Calculated properties

LDA gives SrTiO3 [R3m] (remark: doubtful) a conventional cell volume (hexagonal axes) of 173.0 Å³ and a number of atoms in the cell of 15. r2SCAN gives monoclinic HfMoCo5ZnGa2 [#12] a conventional cell volume (40 atoms) of 514.0 Å³ and a volume per atom of 12.85 Å³. PBEsol gives trigonal UBi2O6 [#164] a conventional cell volume (9 atoms) of 123.4 Å³ and a volume per atom of 13.71 Å³. r2SCAN gives body-centered cubic rubidium a conventional cell volume (2 atoms) of 189.3 Å³ and a volume per atom of 94.67 Å³. HSE06 gives In4AlGaAs4Sb2 [P1] a conventional cell volume (Z = 1) of 341.5 Å³. WC predicts that cubic AgCu2Al [#216] has a conventional cell volume (16 atoms) of 217.5 Å³ and a volume per atom of 13.59 Å³. HSE06+D3 gives MgZnC8O8N12H20Cl4 [P-1] a conventional cell volume (54 atoms) of 551.9 Å³ and a volume per atom of 10.22 Å³. PBE gives Sn2Si2Ge3C [R3m] a conventional cell volume (hexagonal axes, Z = 3) of 535.1 Å³. LDA gives trigonal Al4Se3S [#156] a conventional cell volume of 185.6 Å³ and a number of formula units Z of 1. PBEsol gives rhombohedral Ga5PAsSb3 [#160] a conventional cell volume (hexagonal axes, 30 atoms) of 769.2 Å³ and a volume per atom of 25.64 Å³. r2SCAN gives hexagonal LaZnIn [#194] a conventional cell volume of 310.8 Å³ and a number of formula units Z of 4. SevenNet-0 (machine-learned potential) predicts that orthorhombic Hf2Ti2Mn3Ir [#47] has a conventional cell volume of 120.3 Å³ and a number of formula units Z of 1. PBEsol gives tetragonal Zr4PtCu [#123] a conventional cell volume of 114.9 Å³ and a number of atoms in the cell of 6. r2SCAN predicts that trigonal CdHgTe2 [#156] has a conventional cell volume of 141.8 Å³ and a number of atoms in the cell of 4. r2SCAN gives tetragonal Zr4CoRh [#97] a conventional cell volume of 231.2 Å³ and a number of atoms in the cell of 12. r2SCAN+U predicts that cubic Ra2MnThO6 [#225] has a conventional cell volume (40 atoms) of 610.8 Å³. r2SCAN predicts that PrMg3 [Fm-3m] has a conventional cell volume (Z = 4) of 409.1 Å³ and a volume per atom of 25.57 Å³. PBE gives cubic Sr2CoWS6 [#225] a conventional cell volume (40 atoms) of 833.9 Å³. PBEsol predicts that monoclinic Ag6ZnGa5 [#12] has a conventional cell volume (24 atoms) of 393.3 Å³ and a volume per atom of 16.39 Å³. r2SCAN+rVV10 gives monoclinic BaAs2 [#7] a conventional cell volume of 529.7 Å³ and a number of atoms in the cell of 18. SCAN predicts that trigonal Co2InGe2 [#164] has a conventional cell volume (Z = 1) of 74.12 Å³. r2SCAN predicts that monoclinic YCuS2 [#12] has a conventional cell volume (Z = 2) of 184.6 Å³. PBE gives CsCl-type PdIn a conventional cell volume of 35.93 Å³ and a number of atoms in the cell of 2. TM gives MgAl2S4 [I-42m] a conventional cell volume (Z = 2) of 297.8 Å³ and a volume per atom of 21.27 Å³. r2SCAN+rVV10 gives hexagonal NaRhO2 [#194] a conventional cell volume of 85.92 Å³ and a number of formula units Z of 2. r2SCAN predicts that monoclinic NaCu3Te2 [#12] has a conventional cell volume (Z = 4) of 518.6 Å³. r2SCAN gives antifluorite lithium telluride a conventional cell volume (Z = 4) of 274.6 Å³. r2SCAN predicts that tetragonal BaAgAuSb2 [#129] has a conventional cell volume (Z = 2) of 271.5 Å³. r2SCAN gives Mn8TaSi7N16 [I-4] a conventional cell volume (Z = 2) of 691.8 Å³ and a volume per atom of 10.81 Å³. MACE-MPA-0 (machine-learned potential) predicts that tetragonal HfRh2Fe [#123] (remark: not the ground state) has a conventional cell volume of 60.49 Å³ and a number of formula units Z of 1. r2SCAN predicts that tetragonal NaBiCd2F8 [#139] has a conventional cell volume (24 atoms) of 324.7 Å³ and a volume per atom of 13.53 Å³. PET-MAD-S 1.6+D3(BJ) (machine-learned potential) predicts that defect chalcopyrite mercury thiogallate has a conventional cell volume (Z = 2) of 313.1 Å³ and a volume per atom of 22.36 Å³.